Calculated properties

Q: What does r2SCAN+rVV10 give for In6SnS8 [Fm-3m]?
A: The volume of the conventional unit cell is 1328 Å³ and the number of formula units Z is 4.

Task: estimate the PBEsol result for SnSi₇ [P4̄3m, no. 215].
Answer: cell volume V 172.8 Å³, number of atoms in the cell 8 and volume per atom 21.59 Å³

Task: estimate the PET-OMat-S (machine-learned potential) result for VNi2Ga [Fm-3m].
Answer: unit cell volume (16 atoms) 194.2 Å³

Task: estimate the PBEsol result for V₅W₂ [R3̄m, no. 166].
Answer: unit cell volume (hexagonal axes, Z = 3) 287.6 Å³

Q: What does PBEsol give for VMo₃B₄ [P1̄, no. 2]?
A: The unit-cell volume (Z = 2) is 158.3 Å³.

Task: estimate the r2SCAN+D3(BJ) result for K₂CuAs [Cmcm, no. 63].
Answer: unit cell volume (16 atoms) 428.2 Å³ and volume per atom 26.76 Å³

Task: estimate the PBE result for ThMoB₄ [Cmmm, no. 65].
Answer: unit cell volume 272.6 Å³ and number of atoms in the cell 24

Task: estimate the PET-OMAD-S (machine-learned potential) result for YTaB4 [Pmmm].
Answer: unit cell volume (6 atoms) 61.06 Å³

Q: What does PBE give for Cu3Au-type ZrIr₃?
A: The conventional cell volume is 62.94 Å³ and the number of formula units Z is 1.

Q: What does r2SCAN give for NaNi2Se2 [I4/mmm]?
A: The unit cell volume is 184.1 Å³, the number of atoms in the cell is 10 and the volume per atom is 18.41 Å³.

Task: estimate the PBEsol result for Cd8STe7 [Pmmm].
Answer: unit cell volume 419.9 Å³, number of formula units Z 1 and volume per atom 26.24 Å³

Q: What does PBEsol give for TiMn [P4/nmm]?
A: The volume of the unit cell (Z = 2) is 53.04 Å³.

Task: estimate the PET-MAD-S 1.6 (machine-learned potential) result for C40 chromium disilicide.
Answer: conventional cell volume 104.9 Å³ and number of formula units Z 3

Task: estimate the MS1 result for CdHg4Te5 [R3m].
Answer: unit cell volume (hexagonal axes, 30 atoms) 1042 Å³

Q: What does r2SCAN give for AlTi4N3 [P63/mmc]?
A: The unit cell volume is 180.0 Å³ and the number of formula units Z is 2.

Task: estimate the r2SCAN+rVV10 result for Mn4SeS3 [P4/mmm].
Answer: volume of the conventional unit cell (8 atoms) 141.8 Å³

Task: estimate the BEEF-vdW result for CaZrSeO₆ [P312, no. 149].
Answer: unit cell volume 121.4 Å³ and number of atoms in the cell 9

Task: estimate the LDA result for AgBiSbAs5P8 [Pnma].
Answer: cell volume V (64 atoms) 1500 Å³

Q: What does r2SCAN-L give for BaMn₂Sn₂ [I4/mmm, no. 139]?
A: The cell volume (10 atoms) is 260.9 Å³.

Task: estimate the PBEsol result for In₃Al₅As₈ [Cm, no. 8].
Answer: cell volume V 789.3 Å³, number of atoms in the cell 32 and volume per atom 24.67 Å³

Task: estimate the vdW-DF3-opt2 result for cubic strontium fluoride.
Answer: conventional cell volume (Z = 4) 193.8 Å³

Q: What does r2SCAN give for LaIrSb [Pnma, no. 62]?
A: The volume of the conventional unit cell (Z = 4) is 280.3 Å³.

Task: estimate the PBEsol result for alpha-magnesium pyrovanadate.
Answer: unit cell volume 515.8 Å³, number of atoms in the cell 44 and volume per atom 11.72 Å³

Q: What does PET-OMat-S+D3(BJ) (machine-learned potential) give for Na₂MnSnSe₄ [I4̄, no. 82] (remark: doubtful: it relaxed to a cell whose proportions differ from the given one's by over 8%)?
A: The cell volume V is 434.3 Å³ and the number of atoms in the cell is 16.

Task: estimate the LAK result for TiTaRu₄Al₂ [P4/mmm, no. 123].
Answer: unit-cell volume (Z = 1) 117.6 Å³ and volume per atom 14.70 Å³

Task: estimate the PBEsol result for BeCdZn₂S₄ [R3m, no. 160].
Answer: conventional cell volume (hexagonal axes, 24 atoms) 460.5 Å³

Q: What does SevenNet-0 (machine-learned potential) give for rock-salt ScN [Fm-3m]?
A: The unit cell volume (Z = 4) is 91.88 Å³.

Task: estimate the r2SCAN+rVV10 result for Nd₂Al₃Ge [Pmm2, no. 25].
Answer: conventional cell volume 137.3 Å³ and number of atoms in the cell 6

Q: What does r2SCAN give for Nb₂W₂C₃ [I4/mmm, no. 139]?
A: The unit cell volume (14 atoms) is 167.7 Å³.

Q: What does PBE give for Sr₂MnRePb₄ [I4̄m2, no. 119]?
A: The conventional cell volume is 469.7 Å³ and the number of formula units Z is 2.

Task: estimate the r2SCAN+D3(BJ) result for AlInGa₆Te₄Se₄ [P1, no. 1].
Answer: unit cell volume (16 atoms) 450.6 Å³

Q: What does PET-OMat-S (machine-learned potential) give for beta-silver gallium oxide?
A: The volume of the conventional unit cell is 227.5 Å³ and the number of formula units Z is 4.